Calculated properties

| Compound | Space group | Theory | Result |
|---|---|---|---|
| Sc2Zr4Ti | R3m | r²SCAN | unit cell volume (hexagonal axes) 481.5 Å³; number of atoms in the cell 21 |
| BaLa2Cr2TiO9 | Cmmm | r2SCAN+U | volume of the unit cell 360.9 Å³; number of formula units Z 2 |